First-principles data

r2SCAN+rVV10 gives NiMnO2F2 (space group Cmmm) (remark: not the ground state) a conventional cell volume of 123.1 Å³ and a number of formula units Z of 2.
rev-vdW-DF2 predicts that Ag2AsF8 (space group C2/m) has a volume of the conventional unit cell (22 atoms) of 320.3 Å³.
CHGNet 0.3.0 (machine-learned potential) predicts that Cd3SSe2 (space group Imm2) has a cell volume (12 atoms) of 344.1 Å³.
DFT (r2SCAN) predicts that HfMn (space group Fd-3m) has a volume of the unit cell of 1683 Å³ and a number of formula units Z of 48.
r2SCAN+rVV10 gives PNO4 (space group P2_1) a unit-cell volume of 157.1 Å³, a number of atoms in the cell of 12 and a volume per atom of 13.09 Å³.
DFT (PBEsol) predicts that Ga3Al2InSb6 (space group Cm) has a conventional cell volume of 563.9 Å³ and a number of atoms in the cell of 24.
PBEsol+SOC predicts that MgGa3 (space group Pm-3m) has a unit cell volume of 70.96 Å³, a number of formula units Z of 1 and a volume per atom of 17.74 Å³.
DFT (LDA) predicts that Na3AlF6 (space group I4/mmm) has a unit cell volume (Z = 2) of 269.4 Å³.
LAK predicts that TiPtCu2 (space group P4/mmm) has a cell volume V (4 atoms) of 57.24 Å³.
PET-OMat-S (machine-learned potential) predicts that PtPdNi2SiGe3 (space group Pm) has a volume of the unit cell (8 atoms) of 118.6 Å³.
DFT (PBEsol) predicts that ScTi5Fe4Cu2 (space group I4/mmm) has a volume of the unit cell of 320.1 Å³ and a number of atoms in the cell of 24.
r2SCAN+rVV10 gives CsHg2AlS4 (space group I222) a unit cell volume (16 atoms) of 446.6 Å³.